DFT results

compound & symmetry & case & method & remark & result \\
\hline
Fm-3m GeTe(100) on Fm-3m K2Te(111) & - & - & r2SCAN+rVV10 with HSE06 band edges & - & hole barrier from GeTe into K₂Te 0.68 eV; electron barrier from K₂Te into GeTe -1.82 eV \\
Y3Mg3Rh2Au & P-62m & - & r2SCAN & - & number of 4d electrons per yttrium atom in filled states 2.2; centre of gravity of the occupied Y 4d states with respect to the Fermi energy -2.11 eV; number of 4d electrons per rhodium atom in filled states 8.6; centre of gravity of the occupied Rh 4d states with respect to the Fermi energy -2.32 eV; number of 5d electrons per gold atom in filled states 9.7; centre of gravity of the occupied Au 5d states with respect to the Fermi energy -5.46 eV \\
Pd3Zn2Si & Cmmm & - & r2SCAN & - & Vzz at the Si nucleus 0.41 ×10²¹ V/m²; EFG asymmetry (Si) 0.95 \\
tetragonal TiSn₂O₄ & P4₂/mbc, no. 135 & +1.5% uniaxial strain along [110] & r2SCAN & - & average lateral strain -0.283 % \\
I-42d CuGaS2(110) on I-42d ZnGeP2(110) & - & - & r2SCAN+rVV10 & - & W_sep 1.69 J m-2; d_min across the interface 2.23 Å; interface dipole potential step 0.01 eV \\
rhombohedral Co₂Rb₃Br₈ & R3̄m, no. 166 & - & r2SCAN+U+rVV10 & - & spin polarization of the current 100 % \\
trigonal BaN₂Br₂ & P3̄m1, no. 164 & - & r2SCAN+rVV10 & - & CBM effective mass 2.60 m0 \\
orthorhombic Ni₉FeY₂ & Cmmm, no. 65 & - & r2SCAN & - & modulus of elasticity in shear 75.8 GPa; E 196 GPa; lateral contraction ratio ν 0.30; ρ_calc 7.85 g/cc; bulk modulus (K) 159 GPa; A^U 0.10 \\
rhombohedral PtCoSi₄ & R3̄m, no. 166 & - & r2SCAN & - & imaginary dielectric function ε2 (interband only) at 0.5 eV 56; imaginary dielectric function ε2 (interband only) at 0.75 eV 46; imaginary dielectric function ε2 (interband only) at 1 eV 19; imaginary dielectric function ε2 (interband only) at 1.25 eV 12; imaginary dielectric function ε2 (interband only) at 1.5 eV 9.9; imaginary dielectric function ε2 (interband only) at 2 eV 8.3 \\
trigonal strontium tantalum gallium silicate & P321, no. 150 & - & r2SCAN & - & optical dielectric constant 3.23 \\
monoclinic Pt₈Pd₂Co & C2/m, no. 12 & - & r2SCAN & - & μ_Co 2.33 Bohr magnetons; μ_Pd 0.21 Bohr magnetons \\
monoclinic Sc₄NSe₂S & P2/m, no. 10 & - & r2SCAN & - & distance between the nearest scandium and nitrogen atoms 2.26 Å; distance between the nearest scandium and sulfur atoms 2.54 Å; distance between the nearest scandium and selenium atoms 2.67 Å \\
trigonal Eu₂Cs₃Cl₉ & P3̄m1, no. 164 & - & r2SCAN+rVV10 & - & effective DOS Nv (T = 300 K) 1.6e+20 per cm³; ΔE to next VB (same spin) 0.00 eV; splitting between the highest spin-up and highest spin-down valence states 0.27 eV \\
tetragonal Mn₂SrSi₂ & I4/mmm, no. 139 & - & r2SCAN & - & magnetic moment per atom 0.00 μB per atom \\
monoclinic C₇H₃CdNO₄ & P2₁/c, no. 14 & - & r2SCAN+rVV10 shifted to the HSE06 gap & - & static refractive index n(0) 1.82; optical dielectric constant 3.31; n at 589 nm 1.86; double refraction at long wavelengths 0.280; Δn(589 nm) 0.310; Abbe no. 26 \\
monoclinic Sn₆As₂TeSe₃ & C2/m, no. 12 & - & r2SCAN+rVV10 & - & number of 5s electrons per tin atom in filled states 1.8; centre of gravity of the occupied Sn 5s states with respect to the Fermi energy -6.20 eV; number of 5p electrons per tin atom in filled states 1.9; number of 4s electrons per arsenic atom in filled states 1.7; centre of gravity of the occupied As 4s states with respect to the Fermi energy -10.71 eV; number of 4p electrons per arsenic atom in filled states 3.7 \\
hexagonal Ga₃Ag₆La₂ & P6̄2m, no. 189 & - & r2SCAN & - & imaginary dielectric function ε2 (interband only) at 0.5 eV 63; imaginary dielectric function ε2 (interband only) at 0.75 eV 65; imaginary dielectric function ε2 (interband only) at 1 eV 43; imaginary dielectric function ε2 (interband only) at 1.25 eV 40; imaginary dielectric function ε2 (interband only) at 1.5 eV 28; imaginary dielectric function ε2 (interband only) at 2 eV 14 \\
Nb2MoWSe8 & Pm & +2% biaxial strain in the (001) plane & r2SCAN+D3(BJ) & doubtful: the cells may differ in a second way, such as a distortion that only some of them made, so their differences needn't come from the stated change & reflectance R at λ = 589 nm 35.74 %; n at 589 nm 3.840; imaginary refractive index (589 nm) 0.690; n at 193 nm 1.738; imaginary refractive index (193 nm) 2.258 \\
orthorhombic CdCu₂SiTe₂S₂ & Fmm2, no. 42 & Va_{Cd} & HSE06 & - & acceptor ionization energy (0/-) 0.05 eV; Ec − ε(0/-) 1.12 eV; ε(-/2-) − Ev 0.21 eV; Ec − ε(-/2-) 0.96 eV \\
tetragonal ordered BeTe₀.₅Se₀.₅ & I4̄2d, no. 122 & Al_{Be} & r2SCAN with HSE06 band edges & - & unpaired electron number in the q = +1 state 0.00; unpaired electron number in the q = 0 state 1; unpaired electron number in the q = -1 state 0.00 \\
cubic PtSi₆₄ & P4̄3m, no. 215 & - & r2SCAN & - & ρ_calc 2.55 g/cc \\
triclinic C₁₆H₁₂BrN₃S & P1̄, no. 2 & - & r2SCAN+rVV10 & - & V/N 10.5 Å³/atom \\
CoZrHfAs & - & (100) surface slab, about 10 Å thick (on the ordered crystal's own axes), with Bi for the outermost As & PBEsol & - & mean distance to the closest neighbouring atom 2.558 Å; vertical height h between the lowest and highest atoms 9.819 Å; minimum distance d_min from a substitution site to any atom in the rest of the slab 2.774 Å \\
triclinic CrMgSF₅ & P1̄, no. 2 & - & r2SCAN+U & - & Vzz at the Mg nucleus 1.36 ×10²¹ V/m²; EFG asymmetry (Mg) 0.91; absolute value of the nuclear quadrupole coupling constant of magnesium 6.54 MHz; highest NQR transition frequency for Mg 1.76 MHz; Vzz at the S nucleus -23.4 ×10²¹ V/m²; EFG asymmetry (S) 0.50 \\
orthorhombic Cu₃Rh₅ & Cmmm, no. 65 & - & r2SCAN & - & E_form 0.10 eV per atom \\
SrCo2O3 & Cmmm & - & r2SCAN & - & V/N 13.0 Å³/atom \\
tetragonal Cu₂Gd₂O₂SeS & P4mm, no. 99 & - & r2SCAN & - & absolute value of the nuclear quadrupole coupling constant of oxygen 0.590 MHz; highest NQR transition frequency for O 0.175 MHz; Vzz at the Se nucleus 4.28 ×10²¹ V/m²; EFG asymmetry (Se) 0.00; Vzz at the S nucleus -1.96 ×10²¹ V/m²; EFG asymmetry (S) 0.00 \\
Cr(110)/ML PdS₂ & - & - & r2SCAN+rVV10 & the sheet didn't stay whole & work per unit area to rigidly separate the interface 6.035 J m-2; interlayer spacing at the contact 1.70 Å; work function Φ of the contact 4.995 eV; vacuum level with the sheet relative to that without it 0.383 eV \\
monoclinic zirconium(IV) oxide & P2₁/c, no. 14 & Sn_{Zr} & DD-RSH-CAM & - & ε(0/2-) − Ev 5.00 eV; Ec − ε(0/2-) 1.28 eV \\
glassy Zr₈₀Ti₂₀ & - & - & r2SCAN & a learned potential made the glass; not converged & Seebeck coefficient at 300 K 2.3 μV/K \\
La4In & I4/m & - & r2SCAN & - & mean Bader effective charge QB of La 0.39 e; mean Bader effective charge QB of In -1.57 e \\
scheelite-type terbium chromate(V) & - & - & r2SCAN+U & - & number of 5d electrons per terbium atom in filled states 1.1; centre of gravity of the occupied Tb 5d states with respect to the top of the valence band -4.46 eV; number of 3d electrons per chromium atom in filled states 3.9; centre of gravity of the occupied Cr 3d states with respect to the top of the valence band -4.64 eV; number of 2p electrons per oxygen atom in filled states 4.8; centre of gravity of the occupied O 2p states with respect to the top of the valence band -3.73 eV \\